Q: What does r²SCAN+rVV10 give for orthorhombic GeSe?
A: The total spin moment is 0.00 μB per formula unit.

Q: What does r²SCAN give for B16Hg2V9 (space group P-6m2, No. 187)?
A: The magnetic moment is 0.00 μB per formula unit.

Task: estimate the r²SCAN result for GdRu2Si2 (space group I4/mmm).
Answer: magnetic moment 7.21 μB/formula unit

Q: What does r²SCAN give for Cu2MgO4 (space group I41/amd, No. 141)?
A: The total magnetic moment per formula unit is 0.00 μB.

Q: What does r²SCAN give for N3TiV2 (space group P-3m1, No. 164)?
A: The magnetic moment is 0.00 μB per formula unit.

Q: What does r²SCAN give for NiReSn (space group P-43m, No. 215) (remark: another spin order may be lower)?
A: The net magnetic moment is 0.95 μB per formula unit.

Task: estimate the r²SCAN result for thortveitite-type Mn2O7V2.
Answer: net moment 10.00 μB per formula unit

Q: What does HSE give for Ca2N4SrW (space group Pbca, No. 61)?
A: The magnetic moment is 0.00 μB/formula unit.

Task: estimate the r²SCAN result for SrCaSi2N4 (space group I-4).
Answer: magnetic moment 0.00 μB/formula unit

Q: What does r²SCAN give for PbMgGeS4 (space group I-4)?
A: The net moment per formula unit is 0.00 μB.

Task: estimate the r²SCAN result for Y2ZnF8 (space group I-4).
Answer: magnetic moment per formula unit 0.00 μB

Task: estimate the r²SCAN+rVV10 result for B6O13Zn4 (space group I-43m, No. 217).
Answer: net moment per formula unit 0.00 μB